r²SCAN predicts that Ta2Ti3B6 [Cmmm] has a mean Bader charge (Ti) of 1.45 e, a mean Bader charge (Ta) of 0.98 e and a mean Bader charge (B) of -1.05 e.